Task: estimate the r²SCAN+U result for ZnNiMnO9P2 [Pnma].
Answer: energy above the hull (EAH) 50 meV atom⁻¹ and theoretical density 4.03 g/cm³

Q: What does r²SCAN+rVV10 give for Rb2KUTe4 [P2/m]?
A: The energy above the hull (EAH) is 57 meV atom⁻¹, the cohesive energy (E_coh) is 3.44 eV/atom, the theoretical density is 4.92 g/cm³ and the spin-orbit-corrected formation energy per atom is -1.130 eV/atom.

Q: What does r²SCAN+U give for double perovskite CrCa2SbO6?
A: The energy above the hull (EAH) is 0.0 meV atom⁻¹, the theoretical density is 5.06 g/cm³ and the spin-orbit-corrected formation energy per atom is -2.634 eV/atom.

Task: estimate the r²SCAN result for strontium palladium plutonium oxide (Sr2PdPuO6) [R-3].
Answer: energy above the hull (EAH) 78 meV atom⁻¹, cohesive energy (E_coh) 5.31 eV/atom, theoretical density 7.45 g/cm³ and spin-orbit-corrected formation energy per atom -2.542 eV/atom

Q: What does r²SCAN+rVV10 give for barium silver hafnium selenide (BaAg2HfSe4) [I222]?
A: The energy above the hull (EAH) is 91 meV atom⁻¹, the cohesive energy (E_coh) is 4.43 eV/atom, the theoretical density is 6.36 g/cm³ and the spin-orbit-corrected formation energy per atom is -1.168 eV/atom.

Task: estimate the r²SCAN+rVV10 result for yttrium copper telluride (Y7Cu3Te12) [P1].
Answer: energy above the hull (EAH) 15 meV atom⁻¹, cohesive energy (E_coh) 4.65 eV/atom, theoretical density 5.77 g/cm³ and spin-orbit-corrected formation energy per atom -1.329 eV/atom

Task: estimate the r²SCAN+U result for clinopyroxene CrLiGe2O6 [P21/c].
Answer: energy above the hull (EAH) 29 meV atom⁻¹ and theoretical density 4.59 g/cm³

Task: estimate the r²SCAN+rVV10 result for N2H8ZnF4 [P21/c].
Answer: energy above the hull (EAH) 0.0 meV atom⁻¹, cohesive energy (E_coh) 3.54 eV/atom and theoretical density 2.60 g/cm³